r2SCAN+U+rVV10 gives Co2Br3Cl in Pmm2 a shortest Co–Cl distance of 2.29 angstrom and a shortest Co–Br distance of 2.41 angstrom.
r²SCAN gives SrAl2Ge2O8 in P-3 a shortest Al–O distance of 1.70 angstrom, a shortest Ge–O distance of 1.70 angstrom and a shortest Sr–O distance of 2.58 angstrom.
r²SCAN gives AsPO5 in P212121 a shortest P–O distance of 1.53 angstrom and a shortest As–O distance of 1.76 angstrom.
r²SCAN predicts that YAu2(SO4)4 in C2/m has a shortest S–O distance of 1.45 angstrom, a shortest Au–O distance of 2.00 angstrom and a shortest Y–O distance of 2.38 angstrom.
r²SCAN gives V6PdSi in Pm-3 a nearest-neighbour spacing d(V–V) of 2.32 angstrom, a shortest V–Si distance of 2.64 angstrom and a shortest V–Pd distance of 2.66 angstrom.
r²SCAN gives Gd3YAu4 in Pmm2 a shortest Gd–Au distance of 3.01 angstrom, a nearest-neighbour spacing d(Au–Au) of 3.02 angstrom and a shortest Y–Au distance of 3.03 angstrom.
r²SCAN gives La2NiGa7 in P-4m2 a nearest-neighbour spacing d(Ga–Ga) of 2.49 angstrom, a shortest Ni–Ga distance of 2.49 angstrom and a shortest La–Ga distance of 3.29 angstrom.
r2SCAN+U gives Li2NiNpO6 in P1 a shortest Ni–O distance of 1.88 angstrom, a shortest Np–O distance of 1.91 angstrom and a shortest Li–O distance of 1.95 angstrom.
r²SCAN gives MgCoRhGe in F-43m a shortest Co–Ge distance of 2.58 angstrom, a shortest Mg–Co distance of 2.58 angstrom and a shortest Mg–Rh distance of 2.58 angstrom.
r2SCAN+rVV10 predicts that C8H18N2NiP2S2 in P21/c has a shortest H–C distance of 1.09 angstrom, a shortest N–C distance of 1.18 angstrom, a shortest C–S distance of 1.62 angstrom, a shortest C–P distance of 1.81 angstrom and a shortest N–Ni distance of 1.81 angstrom.
r2SCAN+rVV10 predicts that PbCdIn2Cl6 in P4mm has a shortest Cd–Cl distance of 2.46 angstrom, a shortest Pb–Cl distance of 2.78 angstrom and a shortest In–Cl distance of 3.18 angstrom.
r²SCAN gives Zr2Rh2Ga3 in C2/m a shortest Rh–Ga distance of 2.54 angstrom and a shortest Zr–Rh distance of 2.76 angstrom.